Simulation summary

| Compound | Space group | Theory | Result |
|---|---|---|---|
| Rb$_{3}$Ce$_{2}$MnS$_{6}$ | C2/m, no. 12 | r2SCAN+rVV10 | convex hull distance ΔE$_{hull}$ 42 meV per atom; cohesive energy 4.54 eV per atom; Fermi-level density of states 0.93 per eV per atom; unrenormalised electronic heat capacity coefficient 26.3 mJ/(mol K²); density ρ 4.00 g cm⁻³ |
| GaTi$_{4}$Se$_{8}$ | F$\bar{4}$3m, no. 216 | DFT (r2SCAN) | convex hull distance ΔE$_{hull}$ 0.0 meV per atom; cohesive energy 4.45 eV per atom; Fermi-level density of states 0.20 per eV per atom; unrenormalised electronic heat capacity coefficient 6.2 mJ/(mol K²); density ρ 5.13 g cm⁻³ |
| Sc6CrGa2 | P-62m | DFT (r2SCAN) | convex hull distance ΔE$_{hull}$ 53 meV per atom; cohesive energy 4.01 eV per atom; Fermi-level density of states 0.62 per eV per atom; unrenormalised electronic heat capacity coefficient 13.14 mJ/(mol K²); density ρ 4.00 g cm⁻³ |
| CaAu3 | Pmmn | DFT (r2SCAN) | convex hull distance ΔE$_{hull}$ 32 meV per atom; cohesive energy 3.67 eV per atom; Fermi-level density of states 0.32 per eV per atom; unrenormalised electronic heat capacity coefficient 3.00 mJ/(mol K²); density ρ 13.28 g cm⁻³; ΔH$_{f}$ (incl. SOC) -0.574 eV per atom |
| VMoSe$_{2}$S$_{2}$ | P$\bar{6}$m2, no. 187 | r2SCAN+rVV10 | convex hull distance ΔE$_{hull}$ 39 meV per atom; cohesive energy 4.64 eV per atom; Fermi-level density of states 0.21 per eV per atom; unrenormalised electronic heat capacity coefficient 3.00 mJ/(mol K²); density ρ 5.33 g cm⁻³ |
| Co$_{7}$Al$_{12}$ | P$\bar{1}$, no. 2 | DFT (r2SCAN) | convex hull distance ΔE$_{hull}$ 66 meV per atom; cohesive energy 4.40 eV per atom; Fermi-level density of states 0.32 per eV per atom; unrenormalised electronic heat capacity coefficient 14.2 mJ/(mol K²); density ρ 5.00 g cm⁻³ |
| Rb$_{2}$K$_{6}$Hg$_{3}$O | C2/m, no. 12 | DFT (r2SCAN) | convex hull distance ΔE$_{hull}$ 68 meV per atom; cohesive energy 1.26 eV per atom; Fermi-level density of states 0.56 per eV per atom; unrenormalised electronic heat capacity coefficient 15.7 mJ/(mol K²); density ρ 3.06 g cm⁻³; ΔH$_{f}$ (incl. SOC) -0.366 eV per atom |
| Nb$_{14}$PtGa | Cmmm, no. 65 | DFT (r2SCAN) | convex hull distance ΔE$_{hull}$ 47 meV per atom; cohesive energy 6.31 eV per atom; Fermi-level density of states 0.91 per eV per atom; unrenormalised electronic heat capacity coefficient 34.4 mJ/(mol K²); density ρ 9.23 g cm⁻³; ΔH$_{f}$ (incl. SOC) -0.150 eV per atom |
| Y$_{4}$Pd$_{3}$Ag | Pmm2, no. 25 | DFT (r2SCAN) | convex hull distance ΔE$_{hull}$ 6 meV per atom; cohesive energy 4.72 eV per atom; Fermi-level density of states 0.65 per eV per atom; unrenormalised electronic heat capacity coefficient 12.32 mJ/(mol K²); density ρ 7.10 g cm⁻³ |
| Ca$_{2}$Ir$_{3}$O$_{8}$ | R$\bar{3}$m, no. 166 | DFT (r2SCAN) | convex hull distance ΔE$_{hull}$ 56 meV per atom; cohesive energy 5.34 eV per atom; Fermi-level density of states 0.23 per eV per atom; unrenormalised electronic heat capacity coefficient 7.0 mJ/(mol K²); density ρ 7.69 g cm⁻³; ΔH$_{f}$ (incl. SOC) -1.656 eV per atom |
| LaRu$_{2}$Ga$_{2}$B | P4/mmm, no. 123 | DFT (r2SCAN) | convex hull distance ΔE$_{hull}$ 0.0 meV per atom; cohesive energy 5.41 eV per atom; Fermi-level density of states 0.24 per eV per atom; unrenormalised electronic heat capacity coefficient 3.36 mJ/(mol K²); density ρ 8.23 g cm⁻³ |
| TaPd6Cu5 | Cmmm | DFT (r2SCAN) | convex hull distance ΔE$_{hull}$ 4 meV per atom; cohesive energy 4.58 eV per atom; Fermi-level density of states 0.29 per eV per atom; unrenormalised electronic heat capacity coefficient 8.2 mJ/(mol K²); density ρ 11.47 g cm⁻³; ΔH$_{f}$ (incl. SOC) -0.240 eV per atom |
| KCu2SnF8 | P-1 | r2SCAN+U | convex hull distance ΔE$_{hull}$ 98 meV per atom; Fermi-level density of states 0.38 per eV per atom; unrenormalised electronic heat capacity coefficient 10.7 mJ/(mol K²); density ρ 4.05 g cm⁻³; ΔH$_{f}$ (incl. SOC) -2.299 eV per atom |
| Ba$_{5}$Ti$_{4}$MoO$_{15}$ | Cmmm, no. 65 | DFT (r2SCAN) | convex hull distance ΔE$_{hull}$ 5 meV per atom; cohesive energy 6.34 eV per atom; Fermi-level density of states 0.03 per eV per atom; unrenormalised electronic heat capacity coefficient 2.0 mJ/(mol K²); density ρ 6.27 g cm⁻³ |
| La$_{2}$Ni$_{3}$ZnSn$_{4}$ | P$\bar{4}$m2, no. 115 | DFT (r2SCAN) | convex hull distance ΔE$_{hull}$ 34 meV per atom; cohesive energy 4.21 eV per atom; Fermi-level density of states 0.46 per eV per atom; unrenormalised electronic heat capacity coefficient 10.8 mJ/(mol K²); density ρ 7.92 g cm⁻³; ΔH$_{f}$ (incl. SOC) -0.575 eV per atom |
| Ni$_{3}$Au$_{2}$In$_{2}$ | R$\bar{3}$m, no. 166 | DFT (r2SCAN) | convex hull distance ΔE$_{hull}$ 108 meV per atom; cohesive energy 3.71 eV per atom; Fermi-level density of states 0.55 per eV per atom; unrenormalised electronic heat capacity coefficient 9.03 mJ/(mol K²); density ρ 12.06 g cm⁻³; ΔH$_{f}$ (incl. SOC) -0.062 eV per atom |
| Sc$_{5}$Pd$_{4}$Si$_{6}$ | Immm, no. 71 | DFT (r2SCAN) | convex hull distance ΔE$_{hull}$ 0.0 meV per atom; cohesive energy 5.30 eV per atom; Fermi-level density of states 0.30 per eV per atom; unrenormalised electronic heat capacity coefficient 10.5 mJ/(mol K²); density ρ 5.46 g cm⁻³ |
| TiNb$_{2}$Zn | P4/mmm, no. 123 | DFT (r2SCAN) | convex hull distance ΔE$_{hull}$ 62 meV per atom; cohesive energy 4.82 eV per atom; Fermi-level density of states 0.84 per eV per atom; unrenormalised electronic heat capacity coefficient 7.92 mJ/(mol K²); density ρ 7.47 g cm⁻³ |
| HfNiIrZn | I$\bar{4}$m2, no. 119 | DFT (r2SCAN) | convex hull distance ΔE$_{hull}$ 48 meV per atom; cohesive energy 5.52 eV per atom; Fermi-level density of states 0.29 per eV per atom; unrenormalised electronic heat capacity coefficient 2.76 mJ/(mol K²); density ρ 14.06 g cm⁻³; ΔH$_{f}$ (incl. SOC) -0.616 eV per atom |
| AgV2Br8 | C2/m | r2SCAN+U+rVV10 | convex hull distance ΔE$_{hull}$ 108 meV per atom; Fermi-level density of states 0.48 per eV per atom; unrenormalised electronic heat capacity coefficient 12.5 mJ/(mol K²); density ρ 4.13 g cm⁻³ |
| NH$_{4}$HgCl$_{2}$ | Cm, no. 8 | r2SCAN+rVV10 | convex hull distance ΔE$_{hull}$ 137 meV per atom; cohesive energy 2.77 eV per atom; Fermi-level density of states 0.05 per eV per atom; unrenormalised electronic heat capacity coefficient 1.04 mJ/(mol K²); density ρ 3.46 g cm⁻³; ΔH$_{f}$ (incl. SOC) -0.570 eV per atom |
| Rb$_{3}$NaMn$_{2}$Br$_{9}$ | P$\bar{3}$m1, no. 164 | r2SCAN+U+rVV10 | convex hull distance ΔE$_{hull}$ 31 meV per atom; Fermi-level density of states 0.13 per eV per atom; unrenormalised electronic heat capacity coefficient 4.7 mJ/(mol K²); density ρ 4.02 g cm⁻³ |
| ZrNi$_{2}$As | P6$_{3}$/mmc, no. 194 | DFT (r2SCAN) | convex hull distance ΔE$_{hull}$ 72 meV per atom; cohesive energy 5.13 eV per atom; Fermi-level density of states 0.73 per eV per atom; unrenormalised electronic heat capacity coefficient 6.84 mJ/(mol K²); density ρ 8.28 g cm⁻³ |
| TiNb$_{2}$Al$_{2}$ | P4/mbm, no. 127 | DFT (r2SCAN) | convex hull distance ΔE$_{hull}$ 65 meV per atom; cohesive energy 5.27 eV per atom; Fermi-level density of states 0.69 per eV per atom; unrenormalised electronic heat capacity coefficient 8.20 mJ/(mol K²); density ρ 5.62 g cm⁻³ |
| NaPaTe$_{2}$ | R$\bar{3}$m, no. 166 | r2SCAN+rVV10 | convex hull distance ΔE$_{hull}$ 17 meV per atom; cohesive energy 4.31 eV per atom; Fermi-level density of states 0.39 per eV per atom; unrenormalised electronic heat capacity coefficient 3.64 mJ/(mol K²); density ρ 6.75 g cm⁻³; ΔH$_{f}$ (incl. SOC) -1.054 eV per atom |
| Ti$_{6}$BP$_{2}$ | P$\bar{6}$2m, no. 189 | DFT (r2SCAN) | convex hull distance ΔE$_{hull}$ 0.0 meV per atom; cohesive energy 5.58 eV per atom; Fermi-level density of states 0.29 per eV per atom; unrenormalised electronic heat capacity coefficient 6.12 mJ/(mol K²); density ρ 4.76 g cm⁻³ |
| TaMoRhPt | Pmmm, no. 47 | DFT (r2SCAN) | convex hull distance ΔE$_{hull}$ 50 meV per atom; cohesive energy 6.68 eV per atom; Fermi-level density of states 0.44 per eV per atom; unrenormalised electronic heat capacity coefficient 4.20 mJ/(mol K²); density ρ 15.6 g cm⁻³; ΔH$_{f}$ (incl. SOC) -0.501 eV per atom |
| YRuIr | Imma | DFT (r2SCAN) | convex hull distance ΔE$_{hull}$ 4 meV per atom; cohesive energy 6.45 eV per atom; Fermi-level density of states 0.81 per eV per atom; unrenormalised electronic heat capacity coefficient 5.76 mJ/(mol K²); density ρ 11.92 g cm⁻³; ΔH$_{f}$ (incl. SOC) -0.609 eV per atom |
| Ba2Pt3RhO12 | R-3m | DFT (r2SCAN) | convex hull distance ΔE$_{hull}$ 65 meV per atom; cohesive energy 4.55 eV per atom; Fermi-level density of states 0.26 per eV per atom; unrenormalised electronic heat capacity coefficient 11.2 mJ/(mol K²); density ρ 7.75 g cm⁻³; ΔH$_{f}$ (incl. SOC) -1.191 eV per atom |
| La$_{3}$Pt$_{5}$Al$_{6}$ | Pmmn, no. 59 | DFT (r2SCAN) | convex hull distance ΔE$_{hull}$ 61 meV per atom; cohesive energy 5.51 eV per atom; Fermi-level density of states 0.53 per eV per atom; unrenormalised electronic heat capacity coefficient 17.4 mJ/(mol K²); density ρ 9.53 g cm⁻³; ΔH$_{f}$ (incl. SOC) -1.095 eV per atom |
| Y$_{5}$Sn$_{2}$Ge$_{2}$ | Cmce, no. 64 | DFT (r2SCAN) | convex hull distance ΔE$_{hull}$ 18 meV per atom; cohesive energy 4.81 eV per atom; Fermi-level density of states 0.36 per eV per atom; unrenormalised electronic heat capacity coefficient 7.74 mJ/(mol K²); density ρ 5.73 g cm⁻³; ΔH$_{f}$ (incl. SOC) -0.933 eV per atom |
| Cu$_{2}$PtAl | F$\bar{4}$3m, no. 216 | DFT (r2SCAN) | convex hull distance ΔE$_{hull}$ 68 meV per atom; cohesive energy 4.75 eV per atom; Fermi-level density of states 0.30 per eV per atom; unrenormalised electronic heat capacity coefficient 2.88 mJ/(mol K²); density ρ 11.09 g cm⁻³; ΔH$_{f}$ (incl. SOC) -0.474 eV per atom |